Simulation summary

1. niobium(IV) chloride (NbCl4) (space group C2/m): r²SCAN+rVV10 shifted to the HSE06 gap computed onset above band gap 0.61 eV, onset of direct absorption at 10 per μm 3.48 eV, direct absorption at 589 nm 0.38 per μm, efficiency of an ideal solar cell 0.5 μm thick by direct absorption 8.5 %
2. K2Sc2TiS6 (space group C2/m): r²SCAN shifted to the HSE06 gap computed onset above band gap 0.36 eV, onset of direct absorption at 10 per μm 2.40 eV, direct absorption at 589 nm 0.00 per μm, efficiency of an ideal solar cell 0.5 μm thick by direct absorption 13.6 %
3. AuRhS2 (space group P2/c): r²SCAN shifted to the HSE06 gap computed onset above band gap 0.02 eV, onset of direct absorption at 10 per μm 1.90 eV, direct absorption at 589 nm 16 per μm, efficiency of an ideal solar cell 0.5 μm thick by direct absorption 30.3 %
4. Sr4CaH10 (space group R-3m): r²SCAN shifted to the HSE06 gap computed onset above band gap 2.48 eV, onset of direct absorption at 10 per μm 4.27 eV, direct absorption at 589 nm 0.00 per μm, efficiency of an ideal solar cell 0.5 μm thick by direct absorption 0.0 %